We ran r²SCAN on Nb1 Ni3 [P2₁/m] and found that its minimum distance from Ni to any other atom is 2.511 Å.